According to GGA-PBEsol, cubic magnesium stannide (+1.5% (001) biaxial strain) has a lowest zone-center optical phonon frequency (negative if imaginary) of 183.0 1/cm.
According to RPBE against the same mixture, UNiSi (space group Pnma) (compare: mixture) has a RPBE energy relative to the mixture of competing phases of 36 meV per atom.
According to r²SCAN, LiSrScF6 (space group P312) has a net magnetization of 0.00 Bohr magnetons per atom.
At the PBE+D3(BJ) level, a 2D sheet of PtSSe (bilayer, one layer rotated by 180°, Se directly above Se) shows a binding energy per unit area between the two layers of 0.510 J m-2.
When NdS (Fm-3m) is measured, the linear thermal expansion coefficient is 15.35 10⁻⁶/K (300 to 1350 K, dilatometry). At the GGA-PBEsol level, NdS (space group Fm-3m) shows a direction-averaged CLTE (PBEsol, full QHA, T = 300 K) of 10.8 ppm/K and a PBEsol percentage of the other modes' thermal expansion cancelled at 300 K by phonons that stiffen on expansion of 0.0 %.
According to r²SCAN, Li2Fe3Ni9Si4P3 (space group P-6) has a volumetric mass density of 6.09 g/cm^3, a cohesive energy of the solid of 4.70 eV atom⁻¹ and a DOS at the Fermi level of 0.433 per eV per atom.
At the VASP (PBEsol) level, MgTe:Na (N_Na = 10^17.65 cm⁻³, T_growth = 680 °C, anion share = 1) shows a log10 hole carrier concentration (cm-3) of 16.79, a common logarithm of the solubility per cubic centimeter of 19.42 and a supersaturation in energy terms of -0.344 eV.
According to r²SCAN+rVV10, CsCuZnS2 (space group I-4m2) has a static relative permittivity of 10.2.
According to r²SCAN, FeInS3 (space group Cmcm) has a computed bandgap of 0.44 eV.
According to r²SCAN+rVV10, Ba2ZnSb2 (space group Ibam) has a net magnetization of 0.00 Bohr magnetons per atom.
According to r²SCAN+U, MnSeO3 (space group R3c) has a volumetric mass density of 4.73 g/cm^3.
At the r²SCAN level, Gd2Mo2C2N (space group C2/m) shows a net magnetization of 0.00 Bohr magnetons per atom.
At the r²SCAN level, CsAuSe2 (space group P4/mbm) shows a formation energy from the elements of -0.73 eV atom⁻¹.
At the r²SCAN level, cubic double perovskite Ba2ScTaO6 (temperature: 300) shows a κph ∥ c (300 K, BTE, r2SCAN) of 7.82 W/(m·K).
According to r²SCAN, Sb2SiO5 (space group P21/c) has a mean atomic volume of 16.3 Å^3/atom.
At the r²SCAN level, L12 ScAl3 (space group Pm-3m) (at 2.5 GPa) shows a lowest zone-center optical phonon frequency (negative if imaginary) of 253.6 1/cm, an electron-phonon coupling parameter of 0.190 and a 300 K electron mean free path of 24.57 nm.
According to WC, double perovskite cesium silver indium bromide has a polycrystalline shear modulus in the Voigt-Reuss-Hill approximation of 11.56 GPa, an isotropic Young's modulus in the Voigt–Reuss–Hill (VRH) scheme of 30.61 GPa, an elastic modulus C11 of 51.06 GPa, an elastic modulus C12 of 18.03 GPa, an elastic modulus C44 of 9.07 GPa and a Poisson's ratio (Voigt–Reuss–Hill average) of 0.324.
According to r²SCAN, CsRh4Zn2P2 (space group P4/mmm) has a formation energy from the elements of -0.63 eV atom⁻¹.
At the MACE-MPA-0 (machine-learned potential) level, Sr2HgN2 (space group I4/mmm) shows a mean atomic volume of 20.9 Å^3/atom.
At the HSE level, Li5BO4 (space group Pmmn) shows a computed smallest direct band-gap energy Eg,dir of 7.31 eV.
According to r²SCAN+rVV10, KSbTe2 (space group Fdd2) has a static relative permittivity of 23.6.
According to GGA-PBEsol, NdThP3Se (space group P21/m) has a Hubbard-I promotion energy of an f electron into empty conduction states of 5.9 eV.
According to LDA, ZrTiC (space group R3m) has a mean atomic volume of 14.4 Å^3/atom.
According to GGA-PBE, Ti3AlB (space group Pm-3m) (fixed Ti3AlC cell) has a DOS near EF (about ±0.2 eV) of 0.566 states/eV per atom.